crystal, symmetry, method, result
RhNiCd2, P4/mmm, DFT-r2SCAN, unit-cell volume 62.16 Å³; number of atoms in the cell 4
RhAsTe, Pca21, DFT-r2SCAN, volume of the conventional unit cell 239.4 Å³; number of atoms in the cell 12
cubic barium difluoride, -, DFT-PBEsol, cell volume V 231.1 Å³; number of atoms in the cell 12
AcNiReO6, #149, r2SCAN+U, unit cell volume 124.7 Å³; number of formula units Z 1; volume per atom 13.86 Å³
Ba2Cu5Si2, #63, DFT-r2SCAN, conventional cell volume (36 atoms) 780.1 Å³
Ca4TiRuO8, #65, MACE-MPA-0 (machine-learned potential), conventional cell volume (28 atoms) 359.0 Å³
HfZrS3Se, #8, rVV10, volume of the conventional unit cell (12 atoms) 284.6 Å³; volume per atom 23.72 Å³
VPt4, #87, PET-OMAD-S (machine-learned potential), unit cell volume 144.8 Å³; number of formula units Z 2; volume per atom 14.48 Å³
CuInSe2, P-4m2, SCAN, volume of the unit cell 97.46 Å³; number of atoms in the cell 4
Sr3Tl, #123, TM, cell volume V 173.0 Å³; number of formula units Z 1
Sr4Bi2O, #139, DFT-PBE, unit cell volume (14 atoms) 452.2 Å³
RbHg2F6, #123, DFT-r2SCAN, volume of the unit cell (9 atoms) 170.9 Å³
ZrSnTe4, #10, PBE+D3(BJ), unit-cell volume (Z = 1) 182.9 Å³
brown phase BaNd2CuO5, -, RPBE, unit cell volume 277.0 Å³; number of atoms in the cell 18
Na2YBiTe4, #10, DFT-PBEsol, volume of the unit cell (Z = 1) 251.4 Å³; volume per atom 31.42 Å³
Ba2MgGa2, #12, DFT-r2SCAN, unit cell volume (Z = 4) 634.8 Å³; volume per atom 31.74 Å³
BaCaF4, P4/mmm, DFT-r2SCAN, unit-cell volume 98.90 Å³; number of formula units Z 1
NbVC, P21/m, DFT-PBEsol, unit-cell volume (6 atoms) 73.79 Å³
PbMgAsO4F, #15, SevenNet-0 (machine-learned potential), cell volume V 446.5 Å³; number of formula units Z 4
half-Heusler LiCdP, F-43m, DFT-r2SCAN, volume of the unit cell (Z = 4) 226.4 Å³
Si3C, P-4m2, PET-OMAD-S (machine-learned potential), volume of the conventional unit cell 58.35 Å³; number of formula units Z 1
YBiCo2Se5, #11, r2SCAN+rVV10, unit cell volume (18 atoms) 434.9 Å³; volume per atom 24.16 Å³
La2CuC, #71, MACE-MPA-0 (machine-learned potential), unit cell volume 202.5 Å³; number of formula units Z 2
LaPt4Ge12, #204, DFT-r2SCAN, unit cell volume (34 atoms) 649.4 Å³
TiNi2Al, #225, MACE-MPA-0 (machine-learned potential), conventional cell volume (Z = 4) 203.4 Å³
GeSb2SeTe3, #160, DFT (LDA), unit cell volume (hexagonal axes) 588.1 Å³; number of formula units Z 3
Ti2TeSe, #187, DFT-PBEsol, cell volume 73.33 Å³; number of formula units Z 1
Ru2BeSi, #225, DFT-r2SCAN, volume of the unit cell 184.0 Å³; number of atoms in the cell 16
Sc2Ru4GaTl, P4/mmm, DFT-r2SCAN, volume of the conventional unit cell (8 atoms) 127.3 Å³
Ru3CoAl4, #139, DFT-r2SCAN, volume of the unit cell 205.1 Å³; number of atoms in the cell 16
HgS (mercury(II) sulfide), #136, MACE-MPA-0 (machine-learned potential), unit cell volume 228.6 Å³; number of atoms in the cell 8
Ag, Im-3m, DFT-PBEsol, unit cell volume (2 atoms) 33.64 Å³